Computed values

ScHfRu2 (P4/mmm)
functional: DFT-r2SCAN
imaginary part of the interband dielectric function at 3 eV: 14
imaginary part of the interband dielectric function at 5 eV: 15

Pb2Rh (Fm-3m)
functional: DFT-r2SCAN
min. optical phonon freq. at Γ (imag. as negative): 98.52 1/cm

GeRhSi2Sr (I4mm)
functional: DFT-r2SCAN
DOS at EF: 0.35 per eV per atom

NaRb3S8Th3 (R-3m)
functional: r2SCAN+rVV10
calculated minimum direct band gap with spin-orbit coupling: 2.66 eV

Tl2EuP4O12 (I-4)
functional: DFT-r2SCAN
magnitude of ms(Eu) with SOC: 6.70 μB
net μ_spin (SOC): 6.93 μB per formula unit

Nb5O17Sr5 (Pnnm)
functional: DFT-r2SCAN
unscreened Drude ħω_p: 1.41 eV
unscreened plasma energy (minimum over polarisation directions): 0.15 eV
energy of the lowest-lying plasmon: 1.17 eV
above-plasmon transparency window width: 2.83 eV
fraction of incident sunlight absorbed by an opaque specimen: 80 %
visible transmittance T_vis at a film thickness of 10 nm: 97 %

InC3O6H3 (R3m)
functional: DFT-PBEsol
min. optical phonon freq. at Γ (imag. as negative): 64.90 1/cm
relative permittivity εr (electronic contribution, averaged over directions): 3.559
static refractive index n(0) averaged over directions: 1.887
signed birefringence (nε − nω): -0.024

C5H6BiCl4N (Cc)
functional: r2SCAN+rVV10
formation energy relative to the convex hull: 131 meV atom⁻¹
cohesive energy: 4.28 eV per atom
volumetric mass density: 2.79 g/cm^3
E_form (SOC): -0.421 eV per atom

cassiterite (O2Sn), +1.6% axial strain in the [110] direction
functional: PET-OMat-S (machine-learned potential)
elastic strain energy: 2.881 meV atom⁻¹
uniaxial normal stress (compression negative): 4.491 GPa

Ge2Hf2Ru (P4/mbm)
functional: DFT-r2SCAN
bulk modulus B0: 175 GPa

Ga2InRuSc4 (R-3m)
functional: DFT-r2SCAN
bulk resistivity times mean free path along the axis where the product is largest: 23.1 ×10⁻¹⁶ Ω m²

AuBa6In7O16 (I-42d)
functional: DFT-r2SCAN
V/N: 21.8 Å3/atom